Computed values

r2SCAN+rVV10 run on Ni2CoSe6 (space group C2/m) finished: energy above hull = 34 meV/atom, cohesive energy = 3.76 eV/atom, states at Fermi level = 0.29 per eV per atom, unenhanced Sommerfeld coefficient = 6.21 mJ/(mol K²), density = 6.26 g/cm³
DFT-r2SCAN run on Ca3Ag4Si4 (space group Immm) finished: energy above hull = 79 meV/atom, cohesive energy = 3.64 eV/atom, states at Fermi level = 0.42 per eV per atom, unenhanced Sommerfeld coefficient = 10.8 mJ/(mol K²), density = 4.80 g/cm³